r2SCAN+rVV10 gives monoclinic uranium tin selenide USnSe4 (C2/m) a NN Sn–Se separation of 2.78 Å and a NN U–Se separation of 2.79 Å.